Simulation summary

DFT (r2SCAN) predicts that Na3As [Fm-3m] has an E above hull of 43 meV atom⁻¹, an atomization energy per atom of 2.03 eV/atom and a theoretical density of 2.70 g cm⁻³. Experimentally, Na3As (hexagonal, P63/mmc) has a density of 2.328 g/cm³. DFT-PBEsol predicts that Al2CuAsSe2 [I-4m2] has an electron effective mass of 0.13 m0. DFT (r2SCAN) gives ZnCo2La [R3m] a 5d-projected local density of states at the Fermi level per eV per lanthanum atom of 0.94, a 4f-projected local density of states at the Fermi level per eV per lanthanum atom of 0.081, a 3d-projected local density of states at the Fermi level per eV per cobalt atom of 0.31 and a 3d-projected local density of states at the Fermi level per eV per zinc atom of 0.012. DFT (r2SCAN) gives NiErGe [Pnma] a minimum nickel–germanium bond distance d_min of 2.42 Å and a minimum erbium–nickel bond distance d_min of 2.87 Å. mBJ predicts that NiLaSb [F-43m] has a calculated electronic band gap of 0.54 eV. r2SCAN+U gives the (001) VInZnF6 surface [C2] (terminated by half a plane of In, with 3 F beneath) a Δz of surface In (positive away from the slab center) of -0.41 Å. r2SCANh predicts that MgGa(CN2)2(OH) [P1] has a high-frequency dielectric constant of 2.95, a lowest zone-center optical phonon frequency of 54 cm-1 and a highest zone-centre phonon wavenumber with the longitudinal-optical (LO) correction of 3853 cm-1. GAM gives VMoN [Imma] (on the lattice of TiMoN) a density of states within about 0.2 eV of the Fermi energy of 0.644 states/eV per atom. DFT (r2SCAN) gives BaPt5Si2 [Immm] a density of states at the Fermi level with spin-orbit coupling of 0.36 per eV per atom. r2SCAN+rVV10 shifted to the HSE06 gap gives TeCl [C2/m] a refractive index (589 nm, 61° from c) of 3.17, an index of refraction at 589 nm along a principal axis tilted 20° from a of 3.94 and a refractive index n along [010] at λ = 589 nm of 4.07. r2SCAN+rVV10 predicts that AuAgF4 [C2/c] has an elastic modulus c44 of 31.9 GPa, an elastic modulus c55 of 14.6 GPa, an elastic modulus c66 of 9.1 GPa, an elastic modulus c15 of 13.0 GPa, an elastic modulus c25 of 14.8 GPa and an elastic modulus c35 of 7.0 GPa. DFT (r2SCAN) gives LaCaSi4 [I-4m2] a 3d-projected local density of states at the Fermi level per eV per calcium atom of 0.19, a 5d-projected local density of states at the Fermi level per eV per lanthanum atom of 0.39, a 4f-projected local density of states at the Fermi level per eV per lanthanum atom of 0.13 and a 3p-projected local density of states at the Fermi level per eV per silicon atom of 0.18. DFT (r2SCAN) gives InZnPtBa [Cm] a lattice parameter along the a axis of 7.804 Å, a lattice parameter b of 4.506 Å, a unit-cell parameter c of 6.600 Å, a theoretical density of 7.981 g cm⁻³, a nearest-neighbor distance averaged over all atoms of 2.884 Å and an average distance d_avg from Zn to the 6 nearest atoms of 2.723 Å. DFT (r2SCAN) predicts that GaZnMn2 [P4/mmm] has a density of states within about 0.4 eV of the Fermi energy of 0.552 states/eV per atom, a spin polarization ratio near the Fermi energy of -35.25 % and a largest local magnetic moment (spin contribution) of 3.356 μ_B. DFT (r2SCAN) predicts that In4Au3AgBa2 [P-4m2] has a reflectance at 450 nm of 60 %, a reflectance at 550 nm of 66 %, a reflectance at 633 nm of 69 % and a reflectance at 650 nm of 69 %. the study of a defect (r2SCAN, against HSE06's band edges) gives the Au_i defect in orthorhombic TiCaO3 an E_form (mid-gap Fermi level, growth conditions favoring the defect) of 4.82 eV. DFT-PBEsol predicts that Zn4SeTe3 [Cm] has an average distance d_avg from Te to the 4 nearest atoms of 2.614 Å. DFT (r2SCAN) gives Sr4PdAg3 [Pmm2] a mean Bader effective charge QB of Sr of 1.30 e, a mean Bader effective charge QB of Pd of -1.50 e and a mean Bader effective charge QB of Ag of -1.23 e. r2SCAN+rVV10 gives C6H8N10S2Zn [P-1] a Vzz at the Zn nucleus of 2.90 ×10²¹ V/m², a quadrupole asymmetry parameter for zinc of 0.70, a size of the Zn NMR quadrupolar coupling CQ of 8.56 MHz and a highest NQR transition frequency for Zn of 2.38 MHz. OFR2 gives Ni2CoMo [Cmcm] (remark: doubtful: it includes the strain energy of another functional's geometry) a ΔHf of -0.05 eV/atom. DFT (r2SCAN) predicts that AlZn3Ag4Ca2 [P-4m2] has a bare conduction-electron plasma energy Ep of 5.80 eV, a minimum unscreened plasma energy over polarizations of 4.79 eV, a lowest-energy plasmon of 8.78 eV, a plasmonic quality factor −ε1/ε2 at 633 nm of 2.2, a solar absorptance of an opaque sample of 18 % and a fraction of daylight transmitted by a 10-nm-thick film of 40 %. r2SCAN with HSE06 band edges predicts that interstitial Fe in ceria (CeO2) [Fm-3m] (remark: further charges may be stable) has a transition level ε(+4/+3) measured down from the CBM of 2.61 eV, a transition level ε(+3/+2) measured down from the CBM of 2.08 eV, a transition level ε(+2/+1) measured from the VBM of 1.92 eV and a transition level ε(+2/+1) measured down from the CBM of 1.59 eV. DFT (r2SCAN) gives K3LuIr2O9 [P63/mmc] a mean Bader effective charge QB of K of 0.87 e, a mean Bader effective charge QB of Lu of 2.24 e, a mean Bader effective charge QB of Ir of 2.24 e and a mean Bader effective charge QB of O of -1.04 e. HSE06 + SOC gives electrons in ScAsS3 [Pnma] a Seebeck coefficient at 300 K and a carrier concentration of 1e+18 cm⁻³ of -596 uV/K, a Seebeck coefficient at 300 K and a carrier concentration of 1e+19 cm⁻³ of -399 uV/K, a Seebeck coefficient at 300 K and a carrier concentration of 1e+20 cm⁻³ of -205 uV/K and a Seebeck coefficient at 300 K and a carrier concentration of 1e+21 cm⁻³ of -17 uV/K.